First-principles data

| Formula | Space group | Case | Functional | Remark | Result |
|---|---|---|---|---|---|
| Co₂CuIn₄ | C2/m | - | DFT-r2SCAN | - | total magnetic moment per atom 0.44 Bohr magnetons per atom |
| Ge₃TeSe₂ | P3m1 | - | DFT-HSE06 | - | calculated min. direct gap 0.90 eV; calculated band gap with SOC 0.52 eV |
| EuPd₂Si₂ | I4/mmm | - | DFT-r2SCAN | - | volume-specific absorption cross-section σ_abs/V of a small sphere in H₂O (400–700 nm) 31 μm²/μm³; volume-specific absorption cross-section σ_abs/V of a small sphere in H₂O (700–1350 nm) 5.6 μm²/μm³ |
| Ba3La3MgTe8 | R-3m | - | r2SCAN+rVV10 | - | avg. Im ε_inter for λ from 800 to 2500 nm 0.40 |
| α-silver antimony disulfide | C2/c | interstitial H atom | r2SCAN with HSE06 band edges | - | transition level ε(1+/1-) measured from the VBM 1.40 eV; transition level ε(1+/1-) measured down from the CBM 0.72 eV |
| Rh₂CuB | Cmcm | - | DFT-r2SCAN | - | average QTAIM atomic volume of Rh 14.4 Å³; average QTAIM atomic volume of Cu 11.0 Å³; average QTAIM atomic volume of B 6.4 Å³ |
| Dy6IrO12 | R-3 | - | DFT-r2SCAN | 4f levels left out | distance to the convex hull 0.0 meV per atom; density 8.85 g/cm3; net magnetisation without the 4f contribution 0.00 μB per formula unit; E_form (SOC) -3.283 eV atom⁻¹ |
| CaMg₅P₄ | P3̄m1 | - | DFT-r2SCAN | - | average QTAIM charge of Ca 1.47 e; average QTAIM charge of Mg 1.63 e; average QTAIM charge of P -2.40 e |